Crystal	Symmetry	Case	Functional	Result
CuI<sub>5</sub>Br<sub>4</sub>	#82	-	r²SCAN+rVV10	Br EFG V<sub>zz</sub> 61.69 10²¹ V/m²; η<sub>Q</sub>(Br) 0.40; nuclear quadrupole resonance frequency of ⁷⁹Br 236.4 MHz; ⁷⁹Br NQCC 460.5 MHz
bromine azide	#6	element: Br	r2SCAN	Br EFG V<sub>zz</sub> 117.60 10²¹ V/m²; η<sub>Q</sub>(Br) 0.01; ⁷⁹Br NQCC 877.78 MHz; nuclear quadrupole resonance frequency of ⁷⁹Br 438.89 MHz
AuNbO2Br4	I4/m	-	r²SCAN+rVV10	Br EFG V<sub>zz</sub> 37.68 10²¹ V/m²; η<sub>Q</sub>(Br) 0.94; nuclear quadrupole resonance frequency of ⁷⁹Br 160.0 MHz; ⁷⁹Br NQCC 281.3 MHz